Computed values

Ba$_6$CoPd$_{24}$Y$_6$Zn$_8$ [Pm$\bar{3}$m]; DFT (r2SCAN) (remark: the magnetic order is undecided); net moment per formula unit: 0.11 μB
Ba$_2$GeO$_{12}$Sr$_2$Ti$_3$ [Pn$\bar{3}$m]; DFT (r2SCAN); net moment per formula unit: 0.00 μB
rock salt terbium monoselenide; DFT (r2SCAN) (remark: 4f moments left out); net moment per formula unit: 0.00 μB
NaBaBi [P-62m]; hybrid DFT (HSE06); net moment per formula unit: 0.00 μB
Mg2V4B10F [C2/m]; DFT (r2SCAN); net moment per formula unit: 0.00 μB
AgMg2InS4 [Cmmm]; DFT (r2SCAN); net moment per formula unit: 0.00 μB
AuMnP [P$\bar{6}$2m]; MS2 (remark: another spin order may be lower); net moment per formula unit: 4.36 μB
BiMg$_2$Na$_3$O$_6$ [C2/m]; r2SCAN+rVV10; net moment per formula unit: 0.00 μB
AlGeLuO$_5$ [Pbam]; DFT (r2SCAN); net moment per formula unit: 0.00 μB
potassium chromite [P6$_3$/mmc]; r2SCAN+U; net moment per formula unit: 0.00 μB
At$_6$Cs$_2$GdLi [Fm$\bar{3}$m]; r2SCAN+rVV10; net moment per formula unit: 0.00 μB
Ru2Co2Cu3Al7 [P4mm]; DFT-LDA; net moment per formula unit: 0.00 μB
NaHgAs [P4/nmm]; DFT (r2SCAN); net moment per formula unit: 0.00 μB
Co$_2$P$_2$Y [I4/mmm]; DFT (r2SCAN); net moment per formula unit: 0.00 μB
Dy3AlC [Pm-3m]; r2SCAN+rVV10 (remark: 4f moments left out); net moment per formula unit: 0.00 μB
B$_2$Ru$_3$Tm [P6/mmm]; DFT (r2SCAN) (remark: 4f moments left out); net moment per formula unit: 0.00 μB
F$_2$SSn [P$\bar{1}$]; r2SCAN+rVV10; net moment per formula unit: 0.00 μB
CrMoN$_4$W$_2$ [Cm]; DFT (PBE) (remark: another spin order may be lower); net moment per formula unit: 1.72 μB
CrNiP [Pnma]; DFT (PBE); net moment per formula unit: 2.6 μB
half-Heusler NiSbTb; DFT (r2SCAN) (remark: other calculations of this phase find no net moment); net moment per formula unit: 6.0 μB
Al$_4$Bi$_2$SnTe [I$\bar{4}$2m]; r2SCAN+rVV10; net moment per formula unit: 0.00 μB
K$_3$TaTe$_6$Zn$_2$ [I4/mcm]; r2SCAN+rVV10; net moment per formula unit: 0.00 μB
BFeHKO$_9$P$_2$ [P2$_1$/c]; r2SCAN+U; net moment per formula unit: 0.00 μB
ZrB8 [R-3m]; DFT (r2SCAN); net moment per formula unit: 0.00 μB
Ge2VSbTe5 [P3m1]; HSEsol (remark: another spin order may be lower); net moment per formula unit: 2.00 μB
NTi$_4$Zr [C2/c]; DFT (r2SCAN); net moment per formula unit: 0.00 μB
CoNbO$_6$Sr$_2$ [Fm$\bar{3}$m]; DFT (r2SCAN); net moment per formula unit: 0.00 μB
Fe$_2$Gd$_3$Pt$_5$Sb$_4$ [C2/m]; PBE+U (remark: another spin order may be lower); net moment per formula unit: 26.94 μB
F$_3$IMn$_2$ [Cm]; DFT-LDA (remark: not the ground state); net moment per formula unit: 10.00 μB
CoInRhTi [I$\bar{4}$m2]; DFT (r2SCAN); net moment per formula unit: 0.00 μB
metaboric acid [R$\bar{3}$m]; DFT (r2SCAN); net moment per formula unit: 0.00 μB
Co3Cu5 [P4mm]; PBEsol+SOC (remark: another spin order may be lower); net moment per formula unit: 4.77 μB